r2SCAN+rVV10 predicts that titanium lead oxide glass (Pb/(Ti+Pb) = 0.21) (remark: a learned potential made the glass) has a Cahill-Pohl minimum thermal conductivity at 300 K of 0.94 W/mK, a Cahill minimum lattice thermal conductivity κ_min at high temperature of 1.1 W/mK, a longitudinal speed of sound of 5.09 km/s and a shear wave velocity of 2.62 km/s.

r2SCAN+rVV10 predicts that Si3B2 glass (2.215 g/cc) (remark: a learned potential made the glass) has a Cahill-Pohl minimum thermal conductivity at 300 K of 1.3 W/mK, a Cahill minimum lattice thermal conductivity κ_min at high temperature of 1.6 W/mK, a longitudinal speed of sound of 8.32 km/s and a shear wave velocity of 5.04 km/s.

r2SCAN+rVV10 gives amorphous Zr67Si33 oxide (remark: a learned potential made the glass) a Cahill-Pohl minimum thermal conductivity at 300 K of 1.0 W/mK, a Cahill minimum lattice thermal conductivity κ_min at high temperature of 1.2 W/mK, a longitudinal speed of sound of 5.54 km/s and a shear wave velocity of 3.05 km/s.

r2SCAN+rVV10 gives amorphous In68Ge19Zn13 oxide (remark: a learned potential made the glass) a Cahill-Pohl minimum thermal conductivity at 300 K of 0.89 W/mK, a Cahill minimum lattice thermal conductivity κ_min at high temperature of 0.99 W/mK, a longitudinal speed of sound of 4.95 km/s and a shear wave velocity of 2.43 km/s.